Calculated properties

Calculations on LiBrO4·H2O (C2/c) with DFT-r2SCAN yield a ratio of bulk modulus to shear modulus of 1.61, a compressional wave velocity of 4.21 km/s, a transverse sound velocity of 2.46 km/s, a mean sound speed of 2.72 km/s, a Debye temperature θ_D of 366 K and a minimum lattice thermal conductivity of 1.0 W/mK.
Calculations on K2N2SO5 (Pnma) with DFT-r2SCAN yield a ratio of bulk modulus to shear modulus of 1.84, a compressional wave velocity of 4.58 km/s, a transverse sound velocity of 2.57 km/s, a mean sound speed of 2.86 km/s, a Debye temperature θ_D of 353 K and a minimum lattice thermal conductivity of 0.93 W/mK.